Computed values

compound	symmetry	method	total spin moment per formula unit [μB]
RbNiSnS3	P21/m	r²SCAN+rVV10	0.00